Calculated properties

We ran r²SCAN+U on BeCr2O4 (Pnma) (temperature: 600) and found that its share of the heat-carrying phonons' scattering that is by four-phonon collisions at 600 K by the Boltzmann equation in r2SCAN+U is 3.9 % and its free path beyond which half of the heat is carried at 600 K by the Boltzmann equation in r2SCAN+U is 48.3 nm.